First-principles data

| Compound | Method | Areal binding energy [meV/Å²] | d_int [Å] | Interface dipole Δ [eV] |
|---|---|---|---|---|
| MgBr2/SnSe2 van der Waals heterostructure | r2SCAN+rVV10 | 10.2 | 3.56 | -0.0600 |